* WO2 (I4/mmm): LDA unit cell volume (Z = 2) 57.43 Å³
* hexagonal ScAgGa (P6̄2m, hexagonal): r²SCAN+D3(BJ) cell volume V (Z = 3) 161.5 Å³